We ran r²SCAN+rVV10 on hexagonal Mn₅Si₃ in #193 and found that its conventional cell volume (Z = 2) is 200.6 Å³ and its volume per atom is 12.54 Å³.
We ran PET-OMAD-S (machine-learned potential) on LuNi₂Si₂ in #139 and found that its unit cell volume (10 atoms) is 141.2 Å³ and its volume per atom is 14.12 Å³.
When CsRu₂As₂ in #139 is calculated with DFT (r2SCAN), the unit cell volume (Z = 2) is 244.1 Å³.
When Cs2PdIClBr2 in Pm is calculated with r²SCAN+rVV10, the conventional cell volume (7 atoms) is 284.0 Å³.
When VB2 in P63/mmc is calculated with MACE-MPA-0 (machine-learned potential), the conventional cell volume is 100.6 Å³, the number of atoms in the cell is 12 and the volume per atom is 8.382 Å³.
We ran DFT (r2SCAN) on Ba₂ZnGe₃ in #69 and found that its cell volume V (48 atoms) is 1316 Å³.
When TiTa₆Nb₂ in #164 is calculated with DFT (r2SCAN), the unit cell volume (Z = 1) is 161.2 Å³ and the volume per atom is 17.91 Å³.
We ran hybrid DFT (HSE06) on Y₃CoAl₃Si₂ in #189 and found that its cell volume V (9 atoms) is 167.9 Å³.
When SrBrCl in #216 is calculated with PET-OMAD-S (machine-learned potential), the cell volume V (12 atoms) is 360.1 Å³.
When PtTeSe in #156 is calculated with r²SCAN+D3, the unit cell volume is 67.53 Å³ and the number of atoms in the cell is 3.
We ran PBE+D3(BJ) on HfCl₄ in #13 and found that its cell volume V is 272.8 Å³ and its number of formula units Z is 2.
When body-centered cubic Sn is calculated with WC, the unit cell volume is 52.65 Å³, the number of atoms in the cell is 2 and the volume per atom is 26.33 Å³.
When BaPt₂Cd₂ in #139 is calculated with DFT (r2SCAN), the unit cell volume is 238.1 Å³ and the number of atoms in the cell is 10.
We ran DFT (r2SCAN) on TlAgTe₂ in #129 and found that its cell volume V (Z = 2) is 244.0 Å³.
When RbKC₂ in #59 is calculated with DFT (r2SCAN), the volume of the unit cell (8 atoms) is 209.1 Å³.
We ran DFT (r2SCAN) on Co2AsP3 in P21 and found that its cell volume V (12 atoms) is 162.4 Å³.
When NaLuSO in #43 is calculated with PET-OMAD-S+D3(BJ) (machine-learned potential) (remark: doubtful: the cell's symmetry or starting geometry may have kept it from a lower structure), the cell volume V (32 atoms) is 516.0 Å³.
We ran PET-OMat-S (machine-learned potential) on Cd₄STe₃ in #156 and found that its volume of the conventional unit cell is 269.3 Å³ and its number of formula units Z is 1.
When WSi₂ in #225 is calculated with PET-OMat-S (machine-learned potential), the unit-cell volume is 205.4 Å³, the number of formula units Z is 4 and the volume per atom is 17.12 Å³.
When CO2 in P42/mnm is calculated with MACE-MPA-0+D3(BJ) (machine-learned potential) (remark: doubtful: it relaxed to a cell whose proportions differ from the given one's by over 8%), the unit cell volume (Z = 2) is 102.5 Å³.
When PuRh3 in Pm-3m is calculated with SG4, the unit cell volume (Z = 1) is 60.73 Å³.
When Ga2AlAs3 in I-4m2 is calculated with DFT (r2SCAN), the cell volume is 273.5 Å³, the number of atoms in the cell is 12 and the volume per atom is 22.79 Å³.
When Nb2O5 in P21/m is calculated with PBE+D3(BJ), the unit cell volume is 179.3 Å³ and the number of atoms in the cell is 14.
We ran r²SCAN+rVV10 on In₂TeS₅ in #82 and found that its volume of the conventional unit cell is 3142 Å³ and its number of atoms in the cell is 128.